We ran r²SCAN on IrPO4 in Imma, orthorhombic and found that its Fröhlich coupling α of the holes is 1.80, its binding of the holes' large polaron is 164.6 meV and its mean energy of the longitudinal polar phonons is 90 meV.